Computed values

r²SCAN gives the Y-Co compound Y2Co (C2/m) a fractional change in magnetic moment per fractional change in volume of 1.42 and a bulk modulus −V(∂P/∂V) of 48.2 GPa.

r²SCAN predicts that the Fe-Pd-Pt compound Fe3Pd3Pt2 (Pmmm) has a fractional change in magnetic moment per fractional change in volume of 0.30 and a bulk modulus −V(∂P/∂V) of 200 GPa.

r2SCAN+rVV10 gives Ba4P (Fdd2) a fractional change in magnetic moment per fractional change in volume of -0.54 and a bulk modulus −V(∂P/∂V) of 13.1 GPa.

r²SCAN gives the Y-Zr-Zn compound Y5ZrZn4 (P4/mmm) a fractional change in magnetic moment per fractional change in volume of 2.13 and a bulk modulus −V(∂P/∂V) of 62.5 GPa.

r²SCAN predicts that V4GeSiN2 (P-6m2) has a fractional change in magnetic moment per fractional change in volume of 3.82 and a bulk modulus −V(∂P/∂V) of 169 GPa.

r2SCAN+U predicts that LaMnF7 (P21/c) has a fractional change in magnetic moment per fractional change in volume of 0.06 and a bulk modulus −V(∂P/∂V) of 38.1 GPa.

r²SCAN gives LaMg2InGe (lanthanum magnesium indium germanide) (I4mm) a fractional change in magnetic moment per fractional change in volume of 2.48 and a bulk modulus −V(∂P/∂V) of 56.7 GPa.

r2SCAN+rVV10 predicts that Zr2VTe4 (zirconium vanadium telluride) (C2/m) has a fractional change in magnetic moment per fractional change in volume of 1.57 and a bulk modulus −V(∂P/∂V) of 57.3 GPa.

r²SCAN predicts that Mn5Co6As (Immm) has a fractional change in magnetic moment per fractional change in volume of 0.22 and a bulk modulus −V(∂P/∂V) of 204 GPa.

r²SCAN predicts that the Y-Sc compound Y4Sc (I4/mmm) has a fractional change in magnetic moment per fractional change in volume of 0.44 and a bulk modulus −V(∂P/∂V) of 41.3 GPa.

r²SCAN predicts that YTiSi (yttrium titanium silicide) (P4/nmm) has a fractional change in magnetic moment per fractional change in volume of 0.49 and a bulk modulus −V(∂P/∂V) of 93.5 GPa.

r²SCAN gives the Cr-Co-Ni-Rh compound CrCoNiRh (Pmmm) a fractional change in magnetic moment per fractional change in volume of 1.24 and a bulk modulus −V(∂P/∂V) of 182 GPa.

r²SCAN predicts that HfCuAu (P4/mmm) has a fractional change in magnetic moment per fractional change in volume of 0.08 and a bulk modulus −V(∂P/∂V) of 157 GPa.

r²SCAN gives the Sc-In-Al compound Sc3InAl (Cmcm) a fractional change in magnetic moment per fractional change in volume of 1.11.

r²SCAN predicts that Sc2Fe5C4 (scandium iron carbide) (Fmmm) has a fractional change in magnetic moment per fractional change in volume of 2.29.

r²SCAN gives the Sc-V-Ga compound ScV2Ga4 (I4/mmm) a fractional change in magnetic moment per fractional change in volume of 2.42 and a bulk modulus −V(∂P/∂V) of 108 GPa.

r²SCAN gives MnRhPt2 (P4/mmm) a fractional change in magnetic moment per fractional change in volume of 0.60 and a bulk modulus −V(∂P/∂V) of 223 GPa.

r2SCAN+U gives Sr3CaFe4O12 (strontium calcium iron oxide) (Amm2) a fractional change in magnetic moment per fractional change in volume of 0.25.

r²SCAN predicts that Cs3Re2SF10 (I4/mmm) has a fractional change in magnetic moment per fractional change in volume of 0.54 and a bulk modulus −V(∂P/∂V) of 15.9 GPa.

r2SCAN+rVV10 gives the Sr-Cu-Ga compound Sr2CuGa (R3m) a fractional change in magnetic moment per fractional change in volume of -3.55 and a bulk modulus −V(∂P/∂V) of 20.8 GPa.

r²SCAN predicts that the Fe-Rh-Pt compound Fe2Rh3Pt3 (Pmmm) has a fractional change in magnetic moment per fractional change in volume of 0.52 and a bulk modulus −V(∂P/∂V) of 248 GPa.

r²SCAN predicts that the Fe-Ni compound Fe7Ni (I4/mmm) has a fractional change in magnetic moment per fractional change in volume of 0.48 and a bulk modulus −V(∂P/∂V) of 184 GPa.

r²SCAN gives the Ti-Ag-Sn compound Ti6AgSn (P-6m2) a fractional change in magnetic moment per fractional change in volume of 2.18 and a bulk modulus −V(∂P/∂V) of 110 GPa.

r²SCAN gives La3Fe2C6 (P21/m) a fractional change in magnetic moment per fractional change in volume of 1.34 and a bulk modulus −V(∂P/∂V) of 84.2 GPa.

r²SCAN predicts that La3NiSi3 (lanthanum nickel silicide) (Imm2) has a fractional change in magnetic moment per fractional change in volume of 2.73 and a bulk modulus −V(∂P/∂V) of 70.5 GPa.

r²SCAN predicts that the Y-Co-Sn compound YCo2Sn2 (P21/m) has a fractional change in magnetic moment per fractional change in volume of 3.20 and a bulk modulus −V(∂P/∂V) of 86.1 GPa.

r²SCAN predicts that Sc4FeAu (C2/c) has a fractional change in magnetic moment per fractional change in volume of 1.09 and a bulk modulus −V(∂P/∂V) of 68.2 GPa.

r²SCAN gives Ag7BiF12 (silver bismuth fluoride) (R-3) a fractional change in magnetic moment per fractional change in volume of -0.01 and a bulk modulus −V(∂P/∂V) of 35.5 GPa.

r²SCAN gives the V-Al compound V4Al5 (C2/m) a fractional change in magnetic moment per fractional change in volume of 2.05 and a bulk modulus −V(∂P/∂V) of 117 GPa.

r2SCAN+rVV10 gives the Ca-Mn-Bi compound CaMnBi2 (P4/nmm) a fractional change in magnetic moment per fractional change in volume of 0.20 and a bulk modulus −V(∂P/∂V) of 38.4 GPa.

r2SCAN+U predicts that Mn3Ga2O8 (manganese gallium oxide) (C2/m) has a fractional change in magnetic moment per fractional change in volume of 0.21 and a bulk modulus −V(∂P/∂V) of 114 GPa.

r²SCAN gives the Ti-Ag-Zn compound TiAg2Zn4 (Cmmm) a fractional change in magnetic moment per fractional change in volume of 0.82 and a bulk modulus −V(∂P/∂V) of 102 GPa.